compound & symmetry & case & functional & remark & result \\
\hline
rhombohedral TiF & R$\bar{3}$m & 6 GPa & HSE06+D3(BJ) & without LO-TO splitting & highest phonon wavenumber at q = 0 (without LO–TO splitting) 596 cm^-1 \\
YbMo2Al4 & I4/mmm & - & r2SCAN & - & interband ε$_{2}$ averaged over 800–2500 nm 33 \\
orthorhombic CaRhIr & Imma & - & r2SCAN & - & worst-axis ρ$_{0λ}$ 15.3 ×10⁻¹⁶ Ω m² \\
triclinic Mn$_{2}$H$_{2}$I$_{7}$ & P1 & - & HSE06 & - & theoretical minimum direct band gap 0.38 eV \\
tetragonal CaYSb & P4/nmm & - & rev-vdW-DF2 & doubtful: it includes the strain energy of another functional's geometry & enthalpy of formation -0.85 eV atom⁻¹ \\
beta-Si$_{3}$N$_{4}$ & - & defect pair of a titanium-for-silicon substitution and a carbon-for-nitrogen substitution & HSE06 & - & E$_{b}$ (positive = bound) for C$_{\mathrm{N}}^{+1}$ + Ti$_{\mathrm{Si}}^{0}$ → (C$_{\mathrm{N}}$–Ti$_{\mathrm{Si}}$)$^{+1}$ -0.26 eV; E$_{b}$ (positive = bound) for C$_{\mathrm{N}}^{0}$ + Ti$_{\mathrm{Si}}^{0}$ → (C$_{\mathrm{N}}$–Ti$_{\mathrm{Si}}$)$^{0}$ -0.39 eV; E$_{b}$ (positive = bound) for C$_{\mathrm{N}}^{-1}$ + Ti$_{\mathrm{Si}}^{0}$ → (C$_{\mathrm{N}}$–Ti$_{\mathrm{Si}}$)$^{-1}$ 0.05 eV; E$_{b}$ (positive = bound) for C$_{\mathrm{N}}^{-1}$ + Ti$_{\mathrm{Si}}^{-1}$ → (C$_{\mathrm{N}}$–Ti$_{\mathrm{Si}}$)$^{-2}$ -1.17 eV \\
monoclinic AgZnGaS$_{3}$ & Cm & selenium-for-sulfur substitution (next to 1 Ag, 1 Ga and 2 Zn), on 1 of 18 sublattice sites & r2SCAN & - & a-axis lattice constant 12.95 Å; unit-cell parameter b 3.811 Å; lattice parameter c 5.680 Å; average of the 4 shortest interatomic distances from the doping site 2.467 Å; relative change in volume per atom 0.842 % \\
tetragonal RhTaO$_{4}$ & I4$_{1}$md & valence-band holes & HSE06+SOC & - & Seebeck coefficient α for a doping density of 1e+18/cm³ at 300 K 607 μV/K; Seebeck coefficient α for a doping density of 1e+19/cm³ at 300 K 409 μV/K; Seebeck coefficient α for a doping density of 1e+20/cm³ at 300 K 218 μV/K; Seebeck coefficient α for a doping density of 1e+21/cm³ at 300 K 71 μV/K \\